First-principles data

## S4 Ta1 Ti3 (P6̄m2)
isotropic Eliashberg theory in r²SCAN results
superconducting temperature by isotropic Eliashberg theory in r2SCAN: 0.0 K